First-principles data

With optB88-vdW, we obtain for trigonal Cd2STe (P3m1) a volume of the unit cell of 125.6 Å³ and a number of atoms in the cell of 4.

Calculations on tetragonal CaPb2 (I4_1/amd) with r2SCAN+rVV10 yield a volume of the unit cell of 699.8 Å³, a number of formula units Z of 8 and a volume per atom of 29.16 Å³.